Simulation summary

1. La<sub>2</sub>MgIr<sub>4</sub>As<sub>3</sub> (P-4m2): r2SCAN meta-GGA bulk modulus B 149 GPa